Calculated properties

MnO6SnW [P-31c, #163]
functional: r2SCAN+U
energy offset ΔE to the next same-spin valence band: 0.15 eV

H4Pu2Se [R-3m, #166]
functional: r²SCAN
energy offset ΔE to the next same-spin valence band: 0.19 eV

C8H5NiS5 [P2_1, #4]
functional: r2SCAN+rVV10
energy offset ΔE to the next same-spin valence band: 0.00 eV

Cl5MgMnRb [C2/c, #15]
functional: r2SCAN+U+rVV10
energy offset ΔE to the next same-spin valence band: 0.00 eV

ordered K1.5Na0.5CoCl4 [P-3m1, #164]
functional: r2SCAN+U+rVV10
energy offset ΔE to the next same-spin valence band: 0.00 eV

orthorhombic dilithium iron tetrachloride [Imma, #74]
functional: r2SCAN+U
energy offset ΔE to the next same-spin valence band: 0.00 eV

Cr2SeTe2 [R-3m, #166]
functional: r2SCAN+rVV10
energy offset ΔE to the next same-spin valence band: 0.02 eV

CrIn2S6Y [R3, #146]
functional: r²SCAN
energy offset ΔE to the next same-spin valence band: 0.01 eV

Ba2MnTe3 [Pnma, #62]
functional: r2SCAN+rVV10
energy offset ΔE to the next same-spin valence band: 0.00 eV

F6Fe2Zn [P4_2/mnm, #136]
functional: r2SCAN+U
energy offset ΔE to the next same-spin valence band: 0.00 eV

KO2Pt [Cmcm, #63]
functional: r²SCAN
energy offset ΔE to the next same-spin valence band: 0.00 eV

CoLi4O4 [P-1, #2]
functional: r2SCAN+U
energy offset ΔE to the next same-spin valence band: 0.01 eV

RbCrTe2 [P-3m1]
functional: r2SCAN+rVV10
energy offset ΔE to the next same-spin valence band: 0.00 eV

F6K2NiZn [Fm-3m, #225]
functional: r2SCAN+U
energy offset ΔE to the next same-spin valence band: 0.42 eV

AgO6PtPu [P-31c, #163]
functional: r²SCAN
energy offset ΔE to the next same-spin valence band: 0.00 eV

BaEr2NiO5 [Immm]
functional: r2SCAN+U
energy offset ΔE to the next same-spin valence band: 0.41 eV